First-principles data

With DFT-r2SCAN, we obtain for Tl$_3$SbS$_4$ in #217 a volume of the conventional unit cell of 469.9 Å³ and a number of atoms in the cell of 16.
With DFT-PBE, we obtain for InCuNi in #194 a unit cell volume of 88.45 Å³, a number of atoms in the cell of 6 and a volume per atom of 14.74 Å³.